Computed values

crystal & symmetry & theory & calculated least direct gap with spin-orbit coupling [eV] \\
\hline
BaTlAsS$_4$ & #11 & r2SCAN+rVV10 & 1.85 \\
Cs5IBr4 & Immm & r2SCAN+rVV10 & 4.19 \\
La$_3$TeO$_9$B & #173 & r²SCAN & 4.37 \\
Zn$_2$CdMg$_2$Te$_5$ & #119 & r2SCAN+rVV10 & 1.65 \\
SnTeS$_4$ & #12 & r2SCAN+rVV10 & 1.23 \\
InCdPbBr$_5$ & #15 & r2SCAN+rVV10 & 2.76 \\
Ga2AlTe3 & C2/m & r2SCAN+rVV10 & 1.21 \\
Cd$_3$TlCl$_7$ & #12 & r2SCAN+rVV10 & 3.48 \\